PBEsol predicts that HfSnO4 (R-3m) has a unit-cell volume (hexagonal axes) of 194.9 Å³ and a number of atoms in the cell of 18.

r2SCAN predicts that half-Heusler HoAuPb has a unit-cell volume (Z = 4) of 308.6 Å³.

SevenNet-l3i5 (machine-learned potential) predicts that Si2N2O (Cmc21) has a unit-cell volume (20 atoms) of 243.4 Å³ and a volume per atom of 12.17 Å³.

r2SCAN gives Cs2NbSbW2O12 (C2/m, no. 12) a unit-cell volume (36 atoms) of 555.7 Å³.